compound  space group  system  functional  remark  result
Tl2NaInF6  I4/m  -  SevenNet-l3i5 (machine-learned potential)  -  cell volume per atom 17.3 A^3/atom
LaTi2Sn  #63  -  DFT (r2SCAN)  -  per-atom electron population of the occupied Sn(5s) states 1.4; EF-referenced center of mass of the occupied Sn 5s partial DOS -7.31 eV; per-atom electron population of the occupied Sn(5p) states 3.2; EF-referenced center of mass of the occupied Sn 5p partial DOS -1.90 eV
Zn6As5  #167  -  DFT (r2SCAN)  -  first-neighbor distance r(As–As) 2.40 Å; shortest Zn–As bond length 2.47 Å
SbAsSe3  #62  start: r²SCAN  GW (G0W0@r2SCAN)  -  calculated E_gap 0.98 eV
Co5Al6  #164  -  DFT (r2SCAN)  -  net magnetic moment μ 0.00 μB per atom
Ca3Fe2O5Br2  #139  -  r2SCAN+U+rVV10  -  energy separation to the next valence band of the same spin 0.00 eV
Cs2MnF4  I4/mmm  -  MACE-MPA-0 (machine-learned potential)  -  cell volume per atom 21.1 A^3/atom
MgNiRuP2  I-4m2  -  DFT (r2SCAN)  -  Drude plasma energy ħΩ_p 2.80 eV; root mean square (RMS) electron velocity on the Fermi surface 3.08 ×10⁵ m/s; interconnect figure of merit ρλ 23.0 ×10⁻¹⁶ Ω m²; lowest Drude plasma frequency 2.16 eV; largest principal value of ωp 3.07 eV; resistivity–mean free path product along the best axis 20.3 ×10⁻¹⁶ Ω m²
Na3PrNd2Te6  #12  -  r2SCAN+rVV10 shifted to the HSE06 gap  4f levels left out  calculated absorption onset relative to the band gap 0.94 eV; photon energy hν at the 10 per micron onset of direct absorption 2.71 eV; direct absorption coefficient at 589 nm 0.00 per μm; ideal PCE at 0.5 μm absorber thickness (direct transitions only) 5.8 %
LiMg2RuH7  #194  Li_i defect, in equilibrium with the competing phases the host would decompose into  r2SCAN with HSE06 band edges  -  E_f(q = +1, EF = E_VBM) -2.92 eV; E_f(q = 0, EF = E_VBM) 1.27 eV
Tl2U3O8(IO3)4  #2  -  DFT (r2SCAN)  -  effective mass of electrons along the crystallographic a axis 13 m0
MgMnNiRh  #216  -  DFT (r2SCAN)  -  per-atom electron population of the occupied Mn(3d) states 5.6; EF-referenced center of mass of the occupied Mn 3d partial DOS -2.55 eV; per-atom electron population of the occupied Ni(3d) states 8.9; EF-referenced center of mass of the occupied Ni 3d partial DOS -1.69 eV; per-atom electron population of the occupied Rh(4d) states 8.7; EF-referenced center of mass of the occupied Rh 4d partial DOS -2.33 eV